* BaZrF6 in P21/c, at 300 K: r²SCAN frequency at which the normalised accumulated lattice thermal conductivity for 100 nm crystallites reaches 50% 44 cm-1, frequency at which the normalised accumulated lattice thermal conductivity for 100 nm crystallites reaches 90% 330 cm-1